First-principles data

Calculations on tetragonal HfN4TaTi2 (I-4m2) with GGA-PBEsol yield a volume of the conventional unit cell of 162.7 Å³ and a number of atoms in the cell of 16.
With r2SCAN meta-GGA, we obtain for tetragonal silver indium selenide a volume of the conventional unit cell (Z = 4) of 449.1 Å³.
Calculations on La2Ir3Al3 (P4/nmm) with r2SCAN meta-GGA yield a volume of the conventional unit cell (16 atoms) of 317.4 Å³.
Calculations on Cs2NaGaH6 (Fm-3m) with r2SCAN meta-GGA yield a volume of the conventional unit cell (40 atoms) of 631.3 Å³ and a volume per atom of 15.78 Å³.
Calculations on tetragonal Ga2MnTi (P4/mmm) with HSE06 hybrid DFT (remark: doubtful) yield a volume of the conventional unit cell (Z = 1) of 62.64 Å³.
Calculations on Ti3NbCoAl5 (P4mm) with r2SCAN meta-GGA yield a volume of the conventional unit cell (10 atoms) of 151.8 Å³.
With r2SCAN meta-GGA, we obtain for monoclinic Ag3F8 (P2_1/c) a volume of the conventional unit cell (Z = 2) of 299.0 Å³.
Calculations on CaPtSb (F-43m) with r2SCAN+rVV10 yield a volume of the conventional unit cell (12 atoms) of 285.0 Å³.
With GGA-PBEsol, we obtain for ZrTaC2 (P4/nmm) a volume of the conventional unit cell of 94.09 Å³ and a number of formula units Z of 2.
With HSE06 hybrid DFT, we obtain for orthorhombic K4OS (Pnna) a volume of the conventional unit cell (24 atoms) of 714.2 Å³.
Calculations on tetragonal Ba4GeP (P4/mmm) with r2SCAN meta-GGA yield a volume of the conventional unit cell of 241.9 Å³ and a number of atoms in the cell of 6.
Calculations on trigonal CaI2Sb (P-3m1) with rev-vdW-DF2 yield a volume of the conventional unit cell (Z = 2) of 308.2 Å³.
Calculations on Nb2W3Sn (Cmmm) with r2SCAN meta-GGA yield a volume of the conventional unit cell (12 atoms) of 206.8 Å³.
With r2SCAN meta-GGA, we obtain for tetragonal As4CdGe2Zn (I-4) a volume of the conventional unit cell of 381.3 Å³, a number of formula units Z of 2 and a volume per atom of 23.83 Å³.
Calculations on trigonal Cl6NiRhTl (P-31m) with r2SCAN+rVV10 yield a volume of the conventional unit cell of 459.1 Å³ and a number of atoms in the cell of 18.
With r2SCAN meta-GGA, we obtain for monoclinic CGe2Ni2Y2 (C2/m) a volume of the conventional unit cell (Z = 2) of 227.0 Å³.
With MACE-MPA-0 (machine-learned potential), we obtain for tetragonal H4Nb2Zr (I4_1/a) a volume of the conventional unit cell (28 atoms) of 275.7 Å³.
With r2SCAN meta-GGA, we obtain for orthorhombic Cs4GePbZn2 (Amm2) a volume of the conventional unit cell (Z = 2) of 670.4 Å³ and a volume per atom of 41.90 Å³.
With r2SCAN+U, we obtain for orthorhombic O6SnTi2 (Imma) a volume of the conventional unit cell (Z = 4) of 439.2 Å³ and a volume per atom of 12.20 Å³.
With DFT-LDA, we obtain for B1 magnesium selenide a volume of the conventional unit cell (Z = 4) of 160.1 Å³.
With PET-MAD-S 1.6 (machine-learned potential), we obtain for CaHfSe3 (P-1) a volume of the conventional unit cell (10 atoms) of 269.2 Å³.
With PET-OMAD-S (machine-learned potential), we obtain for tetragonal Al2Bi4SnZn (I-42m) a volume of the conventional unit cell (16 atoms) of 528.4 Å³.
With r2SCAN+SOC, we obtain for tetragonal CuMo2Nb3 (P4/mmm) a volume of the conventional unit cell (6 atoms) of 96.90 Å³.
Calculations on α-bismuth selenide with PBE+D3(BJ) yield a volume of the conventional unit cell (hexagonal axes, Z = 3) of 421.7 Å³.
With SevenNet-0 (machine-learned potential), we obtain for monoclinic CoPdSi2 (P2_1) a volume of the conventional unit cell (8 atoms) of 100.9 Å³.
With r2SCAN+rVV10, we obtain for RbLiZnS2 (I-4m2) a volume of the conventional unit cell (10 atoms) of 211.6 Å³ and a volume per atom of 21.16 Å³.
With GGA-PBEsol, we obtain for trigonal C4Ga2Mo3Ta3 (P3m1) a volume of the conventional unit cell (Z = 1) of 150.3 Å³.
Calculations on V4FeS4 (I4/m) with GGA-PBEsol yield a volume of the conventional unit cell (18 atoms) of 240.8 Å³ and a volume per atom of 13.38 Å³.
Calculations on trigonal Al9Mo2Ru (P312) with HSE06 hybrid DFT yield a volume of the conventional unit cell (Z = 1) of 178.3 Å³.
With vdW-DF2, we obtain for rhombohedral O8Pt3 (R-3) a volume of the conventional unit cell (hexagonal axes) of 384.1 Å³ and a number of formula units Z of 3.
Calculations on tetragonal MgPt6Sc (P4/mmm) with r2SCAN meta-GGA yield a volume of the conventional unit cell (8 atoms) of 123.5 Å³.
With r2SCAN meta-GGA, we obtain for orthorhombic Ge2O6Sn (Pbcn) a volume of the conventional unit cell (Z = 4) of 359.3 Å³ and a volume per atom of 9.980 Å³.